Simulation summary

| Compound | Symmetry | Case | observed | Method | Remark | Result |
|---|---|---|---|---|---|---|
| In3GaAl2P6 | Pm | neutral P-on-Al antisite (site 1 of 2), 24-atom cell, from the pure elements | - | LDA | doubtful: it includes the strain energy of another functional's geometry | ΔEf 2.90 eV |
| monoclinic TiZrTe4 | C2/m | pressurized to 1 GPa | - | r²SCAN+D3(BJ) | - | frequency of the lowest Γ-point optical mode (negative values denote imaginary frequencies) 64.59 cm-1 |
| monoclinic SnGaPd3 | P21/m | - | - | r2SCAN | - | Re(ε) at 633 nm -6.4; Im(ε) at 633 nm 17 |
| tetragonal GaIn2NAs2 | I-4m2 | - | - | PET-MAD-S 1.6 (machine-learned potential) | - | volume per atom 21.8 Å³/atom |
| CO2 | Pa-3 | - | - | r²SCAN+rVV10 | - | formation energy -1.36 eV atom⁻¹ |
| tetragonal Ga3Cu4La2Si | P-4m2 | - | - | r2SCAN | - | ωp 4.41 eV; Fermi-surface rms average of vF 5.28 ×10⁵ m/s; bulk resistivity × electron mean free path 14.3 ×10⁻¹⁶ Ω m²; min. plasma freq. 3.24 eV; max. plasma freq. 4.88 eV; product of resistivity and electron mean free path along the most favourable axis 11.8 ×10⁻¹⁶ Ω m² |
| NiNb2O6 | Pbcn | at 300 K | - | r²SCAN+U | - | lattice contribution to the thermal conductivity 6.6 W/m-K; lattice contribution to thermal conductivity in the isotopically pure limit 6.7 W/m-K; lattice contribution to the thermal conductivity with 100 nm grains 4.5 W/m-K; thermal diffusivity due to phonons 2.4 mm²/s; volumetric heat capacity at constant volume 2.77 MJ/(m³ K); heat-capacity-weighted mean anharmonic linewidth relative to frequency (%) 1.8 |
| TiMoNi6 | Pmm2 | - | - | r2SCAN | - | interband contribution to ε2 at 3 eV 27; interband contribution to ε2 at 5 eV 8.3 |
| tetragonal ScGeNbO6 | P42nm | - | - | r2SCAN | - | ⟨q_Bader⟩(Sc) 2.14 e; ⟨q_Bader⟩(Ge) 2.58 e; ⟨q_Bader⟩(Nb) 2.91 e; ⟨q_Bader⟩(O) -1.27 e |
| orthorhombic SnGa3In12 | Pmmm | - | - | r2SCAN | - | principal component of the electric field gradient at the tin site 2.20 ×10²¹ V/m²; (Vxx − Vyy)/Vzz at the Sn site 0.54 |
| LaYO3 | R-3 | +1.5% biaxial strain in the (11-20) plane, other dimensions held | - | PBEsol | - | strain energy Es 5.762 meV atom⁻¹; average in-plane stress (tensile positive) 3.818 GPa |
| orthorhombic MgB2C2 | Pnnm | - | - | r²SCAN+SOC | - | S (undoped, τ ∝ 1/DOS, 900 K) 220 μV/K |
| monoclinic RbCsGeSe2S | C2/m | - | - | r²SCAN+rVV10 | - | computed Eg^dir 2.10 eV |
| tetragonal AlIn2As2Sb | I-4m2 | pressurized to 4.5 GPa | - | HSE06 | - | computed minimum direct band gap 1.147 eV |
| cubic AgSbF6 | Ia-3 | mobile holes (h⁺) | - | r²SCAN+SOC | The holes are so heavy that they may hop rather than move in bands, which the calculation assumes | maximum PF/τ at 300 K 5.4 ×10¹⁰ W/(m K² s); maximum PF/τ at 600 K 4.8 ×10¹⁰ W/(m K² s); maximum PF/τ at 900 K 4.1 ×10¹⁰ W/(m K² s) |
| ε-Bi2O3 | Pccn | - | Bi2O3 (P21/c): cohesive energy 1735.6 kJ/mol (298.15 K, enthalpy of atomisation at 298 K), formation enthalpy -573.9 kJ/mol; Bi2O3 (bismite, P21/c): density 9200 kg/m³ (298 K) | r2SCAN | - | E_hull 0.0 meV atom⁻¹; cohesive energy 3.90 eV atom⁻¹; ρ 8.51 g/cc; spin-orbit-corrected formation energy per atom -1.117 eV atom⁻¹ |